compound  space group  method  result
tetragonal Zr2Pd3Zn  P4mm  r2SCAN meta-GGA  ε2^inter(3 eV) 15; ε2^inter(5 eV) 13
PdSb4  P21/c  r²SCAN+rVV10  ε2^inter(0.5 eV) 52; ε2^inter(0.75 eV) 30; ε2^inter(1 eV) 28; ε2^inter(1.25 eV) 27; ε2^inter(1.5 eV) 27; ε2^inter(2 eV) 25
tetragonal Zr4Ga5Al  P4/m  r2SCAN meta-GGA  ε2^inter(3 eV) 16; ε2^inter(5 eV) 12
tetragonal ScMgCu2  P4/mmm  r2SCAN meta-GGA  ε2^inter(3 eV) 9.1; ε2^inter(5 eV) 7.8
Nb3Ru3Ir2  Pmmm  r2SCAN meta-GGA  ε2^inter(3 eV) 30; ε2^inter(5 eV) 14
PdAgAuIn  F-43m  r2SCAN meta-GGA  ε2^inter(0.5 eV) 42; ε2^inter(0.75 eV) 8.9; ε2^inter(1 eV) 3.5; ε2^inter(1.25 eV) 1.8; ε2^inter(1.5 eV) 1.1; ε2^inter(2 eV) 1.3
tetragonal SrGa2Al2  I4/mmm  r2SCAN meta-GGA  ε2^inter(3 eV) 21; ε2^inter(5 eV) 5.0
Au4HgP10  R3m  r2SCAN meta-GGA  ε2^inter(0.5 eV) 25; ε2^inter(0.75 eV) 11; ε2^inter(1 eV) 5.6; ε2^inter(1.25 eV) 3.8; ε2^inter(1.5 eV) 4.1; ε2^inter(2 eV) 8.3
YSc2PtAu2In3  Amm2  r2SCAN meta-GGA  ε2^inter(0.5 eV) 16; ε2^inter(0.75 eV) 20; ε2^inter(1 eV) 32; ε2^inter(1.25 eV) 24; ε2^inter(1.5 eV) 26; ε2^inter(2 eV) 22
hexagonal Er  P6_3/mmc  r2SCAN meta-GGA  ε2^inter(0.5 eV) 25; ε2^inter(0.75 eV) 23; ε2^inter(1 eV) 23; ε2^inter(1.25 eV) 23; ε2^inter(1.5 eV) 21; ε2^inter(2 eV) 18
tetragonal Sc3Ni4B4C3  I4/mmm  r2SCAN meta-GGA  ε2^inter(0.5 eV) 35; ε2^inter(0.75 eV) 52; ε2^inter(1 eV) 29; ε2^inter(1.25 eV) 23; ε2^inter(1.5 eV) 19; ε2^inter(2 eV) 19
orthorhombic RbHgTe  Imm2  r²SCAN+rVV10  ε2^inter(0.5 eV) 8.0; ε2^inter(0.75 eV) 5.9; ε2^inter(1 eV) 5.4; ε2^inter(1.25 eV) 5.7; ε2^inter(1.5 eV) 7.0; ε2^inter(2 eV) 5.5
monoclinic La2AuGe3  C2/m  r2SCAN meta-GGA  ε2^inter(0.5 eV) 26; ε2^inter(0.75 eV) 19; ε2^inter(1 eV) 21; ε2^inter(1.25 eV) 22; ε2^inter(1.5 eV) 24; ε2^inter(2 eV) 19
cubic ScFe3C  Pm-3m  r2SCAN meta-GGA  ε2^inter(0.5 eV) 69; ε2^inter(0.75 eV) 27; ε2^inter(1 eV) 18; ε2^inter(1.25 eV) 17; ε2^inter(1.5 eV) 15; ε2^inter(2 eV) 15
ScHfTi  P-6m2  r2SCAN meta-GGA  ε2^inter(0.5 eV) 15; ε2^inter(0.75 eV) 29; ε2^inter(1 eV) 36; ε2^inter(1.25 eV) 24; ε2^inter(1.5 eV) 19; ε2^inter(2 eV) 26
CaAg2Ge  P4/nmm  r2SCAN meta-GGA  ε2^inter(0.5 eV) 5.1; ε2^inter(0.75 eV) 10; ε2^inter(1 eV) 11; ε2^inter(1.25 eV) 18; ε2^inter(1.5 eV) 31; ε2^inter(2 eV) 32
orthorhombic TaNbCo  Fmmm  r2SCAN meta-GGA  ε2^inter(3 eV) 22; ε2^inter(5 eV) 13
hexagonal SnNbTe2  P-6m2  r²SCAN+rVV10  ε2^inter(0.5 eV) 32; ε2^inter(0.75 eV) 23; ε2^inter(1 eV) 10; ε2^inter(1.25 eV) 10; ε2^inter(1.5 eV) 11; ε2^inter(2 eV) 15
trigonal Y3As2P  P-3m1  r2SCAN meta-GGA  ε2^inter(0.5 eV) 0.70; ε2^inter(0.75 eV) 0.36; ε2^inter(1 eV) 6.2; ε2^inter(1.25 eV) 10; ε2^inter(1.5 eV) 12; ε2^inter(2 eV) 9.8
Y2PdSi3  Imm2  r2SCAN meta-GGA  ε2^inter(3 eV) 13; ε2^inter(5 eV) 9.0
monoclinic Ca3PtGa3  C2/m  r2SCAN meta-GGA  ε2^inter(0.5 eV) 60; ε2^inter(0.75 eV) 31; ε2^inter(1 eV) 24; ε2^inter(1.25 eV) 19; ε2^inter(1.5 eV) 18; ε2^inter(2 eV) 13
monoclinic Ag2ZnSnTe3S  Cm  r²SCAN+rVV10  ε2^inter(3 eV) 6.1; ε2^inter(5 eV) 10
PdPt3Si2  Pmc21  r2SCAN meta-GGA  ε2^inter(0.5 eV) 37; ε2^inter(0.75 eV) 22; ε2^inter(1 eV) 20; ε2^inter(1.25 eV) 31; ε2^inter(1.5 eV) 30; ε2^inter(2 eV) 25
monoclinic Mg8Pd2Zn  C2/m  r2SCAN meta-GGA  ε2^inter(0.5 eV) 120; ε2^inter(0.75 eV) 66; ε2^inter(1 eV) 40; ε2^inter(1.25 eV) 31; ε2^inter(1.5 eV) 25; ε2^inter(2 eV) 14